C (R-3m) / rev-vdW-DF2 / cell volume V (hexagonal axes, 12 atoms) 107.5 Å³
Cs<sub>5</sub>AuO<sub>2</sub>Te (P4/mmm) / r²SCAN / conventional cell volume (Z = 1) 351.4 Å³
AlRhO<sub>3</sub> (C2/m) / r²SCAN+U / volume of the unit cell 211.0 Å³ / number of atoms in the cell 20 / volume per atom 10.55 Å³
Ti<sub>3</sub>Ir<sub>3</sub>GeSi<sub>2</sub> (P-6) / PW91 / unit cell volume 135.4 Å³ / number of atoms in the cell 9